Simulation summary

Ba2CaTaS6 (C2/m) by DFT-PBEsol => volume of the conventional unit cell 494.3 Å³, number of formula units Z 2
Hf2GeO6 (P-3m1) by DFT-PBE => volume of the conventional unit cell 93.86 Å³, number of formula units Z 1
MnGeO3 ilmenite by SevenNet-l3i5 (machine-learned potential) => volume of the conventional unit cell (hexagonal axes) 327.4 Å³, number of atoms in the cell 30, volume per atom 10.91 Å³
GaN (R3m) by r2SCAN+D4 => volume of the conventional unit cell (hexagonal axes, 30 atoms) 337.7 Å³
NaGaO2 (P6_3/mmc) by PET-MAD-S 1.6 (machine-learned potential) => volume of the conventional unit cell 98.08 Å³, number of formula units Z 2
RuNi2Pt2Pd (P4/mmm) by DFT (r2SCAN) (remark: doubtful) => volume of the conventional unit cell 80.76 Å³, number of formula units Z 1, volume per atom 13.46 Å³
AgZn4 (I4/m) by DFT-PBEsol => volume of the conventional unit cell (10 atoms) 144.2 Å³
LiZnP (P6_3mc) by r2SCAN+rVV10 => volume of the conventional unit cell (6 atoms) 88.92 Å³, volume per atom 14.82 Å³
LaCdPTe (R-3m) by SevenNet-0 (machine-learned potential) => volume of the conventional unit cell (hexagonal axes, 24 atoms) 820.4 Å³, volume per atom 34.18 Å³
GaAlPAs (Pmm2) by SCAN => volume of the conventional unit cell 86.50 Å³, number of formula units Z 1, volume per atom 21.62 Å³
Sr2Ti2Bi2OF2 (I4/mmm) by PET-OMat-S (machine-learned potential) => volume of the conventional unit cell 378.1 Å³, number of atoms in the cell 18, volume per atom 21.01 Å³
TaNbCN (Pmm2) by PET-OMat-S (machine-learned potential) => volume of the conventional unit cell 89.76 Å³, number of formula units Z 2, volume per atom 11.22 Å³
SiBr4 (I-43m) by r2SCAN+D3(BJ) => volume of the conventional unit cell 390.5 Å³, number of formula units Z 2, volume per atom 39.05 Å³
Be2C (Fm-3m) by DFT-PBE => volume of the conventional unit cell (12 atoms) 82.07 Å³
CoPt2NiSi4 (Pm) by DFT (LDA) => volume of the conventional unit cell (Z = 1) 104.2 Å³
cubic Cs3Sb by PET-OMAD-S (machine-learned potential) => volume of the conventional unit cell (Z = 4) 733.1 Å³, volume per atom 45.82 Å³